Compound  Symmetry  System  Functional  Remark  Result
TiNb2Pb  P42/mmc  -  PBEsol  -  atomic volume 18 Å³ per atom
CSe2  Cmce  -  r2SCAN+rVV10  -  E_form 0.7 eV/atom
KNpO2(CO3)  P63/mmc  -  r2SCAN+U  -  energy above hull (E_hull) 0.0 meV/atom; ρ 5.38 g/cm³
NaMg3Al6Si6O18(BO3)3(OH)4  R3m  -  r2SCAN  -  dimensionless Fröhlich coupling strength for electrons 2.04; electron polaron binding energy 193 meV; polaron effective mass m*p (electron) 0.77 mₑ; Fröhlich α (holes) 5.91; effective LO phonon energy ħω_LO 92 meV
BaSr2Pd9  R-3m  -  r2SCAN  -  resistivity–mean free path product along the worst axis 41.9 ×10⁻¹⁶ Ω m²
CaRh2Ge2  I4/mmm  -  r2SCAN  -  B0 113 GPa
CaIn3Ga  C2/m  -  r2SCAN  -  number of electrons in occupied 5s states per In atom 1.2; DOS-weighted average of E − EF over occupied In 5s states -5.23 eV; number of electrons in occupied 5p states per In atom 2.0; DOS-weighted average of E − EF over occupied In 5p states -3.21 eV; number of electrons in occupied 4s states per Ga atom 1.2; DOS-weighted average of E − EF over occupied Ga 4s states -6.21 eV
ZrNbCN  P4/nmm  spin-orbit: if heavy  linear response in r2SCAN  -  electron-phonon coupling strength 1.16
K2TiN2  P-3m1  -2.4% biaxial strain in the (0001) plane  r2SCAN  -  atomic volume 18 Å³ per atom
ZrP2Se6  R3  -  r2SCAN + spin-orbit coupling  -  intrinsic electrical conductivity divided by the relaxation time at 900 K 0.00030 ×10¹⁸ per Ω m s
TlHClF  Ima2  (3 0 1) surface plane  r2SCAN+rVV10  -  surface energy per unit area 0.3 J/m2
KSi2N3  Cmc21  -  r2SCAN  -  average on-site harmonic force constant for potassium 109 N/m; average on-site harmonic force constant for silicon 535 N/m; average on-site harmonic force constant for nitrogen 387 N/m
LaTa3O9  Pnma  O vacancy defect, Wyckoff 8d, x = 0.03, y = 0.03, z = 0.16  DD-RSH-CAM  -  (0/2+) level relative to the valence band maximum 4.36 eV; (0/2+) level's depth below the conduction band minimum 0.92 eV
PbUO4  Pbcm  interstitial H  HSE06  -  (0/+) level relative to the valence band maximum 1.71 eV; (0/+) level's depth below the conduction band minimum 1.43 eV
Nd2Ni5Rh5  Pmmm  -  r2SCAN  -  ρ 9.89 g/cm³; energy relative to competing phases 12 meV/atom; D(EF) 0.93 per eV per atom
Ba6SbP3  P21/m  -  r2SCAN  -  shear modulus G 12 GPa; Young modulus 33 GPa
P-62m CaP(10-10) on F-43m HfPdSn(110)  -  -  r2SCAN+rVV10  -  work of separation (WoS) 2.18 J/m2; shortest film–substrate distance 2.44 Å; interface dipole barrier -1.85 eV
RuAl8  I4/mmm  (0 0 1) surface plane, film thickness 7.8 Å  r2SCAN+SOC  -  surface energy per unit area 1.3 J/m2
TiGe2  P6222  -  LDA  -  DOS near EF (about ±0.2 eV) 0.474 states/eV per atom
SrBiBS4  C2/m  -  r2SCAN+rVV10  -  average Sr Bader charge 1.59 e; average Bi Bader charge 1.30 e; average B Bader charge 1.81 e; average S Bader charge -1.18 e
marcasite-type FeSe2  Pnnm  -  vdW-DF3-opt2  -  aggregate shear modulus 96.3 GPa; isotropic Young's modulus 231 GPa; polycrystalline Poisson's ratio ν 0.199; C11 228 GPa; C12 49.4 GPa; C13 91.8 GPa
Al4Sb3As  P-43m  As vacancy defect  HSE06  further charges may be stable  (+/3+) level relative to the valence band maximum 0.24 eV; (+/3+) level's depth below the conduction band minimum 1.20 eV; (-/+) level relative to the valence band maximum 0.86 eV; (-/+) level's depth below the conduction band minimum 0.58 eV
BaNi3Cu2  P6/mmm  -  r2SCAN  -  resistivity–mean free path product along the worst axis 22.3 ×10⁻¹⁶ Ω m²; transport spin polarisation 19 %
cubic TiIr3 (100) deposited on cubic ScNiBi (100)  -  -  r2SCAN+rVV10  this method failed a lab check: work of separation  work of separation (WoS) 3.56 J/m2
WRu3Si4  R3  -  r2SCAN  -  DOS near EF (about ±0.2 eV) 0.533 states/eV per atom
Cd2Zn2S3Te  Pm  neutral Cd vacancy defect (next to 4 S), 32-atom supercell, referenced to the pure elements  r2SCAN  -  E_form 3.8 eV
NaAuI6  P-1  -  r2SCAN+rVV10  -  E_form -0.4 eV/atom
Na4UMo4O16  I41/a  -  r2SCAN+U  -  mean phonon frequency ⟨ω⟩ for Na atoms 178 1/cm; mean phonon frequency ⟨ω⟩ for U atoms 116 1/cm; mean phonon frequency ⟨ω⟩ for Mo atoms 286 1/cm; mean phonon frequency ⟨ω⟩ for O atoms 430 1/cm
Nb20C15O4  P2/m  -  r2SCAN  -  E_form -0.9 eV/atom
Eu5Bi3  P63/mcm  -  r2SCAN+rVV10  -  N(EF) 0.28 per eV per atom
InNb3S6  P63/mcm  -  r2SCAN  -  interband imaginary permittivity ε″ at 0.5 eV 6.7; interband imaginary permittivity ε″ at 0.75 eV 11; interband imaginary permittivity ε″ at 1 eV 6.9; interband imaginary permittivity ε″ at 1.25 eV 5.3; interband imaginary permittivity ε″ at 1.5 eV 2.2; interband imaginary permittivity ε″ at 2 eV 6.0
WIrPt  Imm2  -  r2SCAN  -  atomic volume 15 Å³ per atom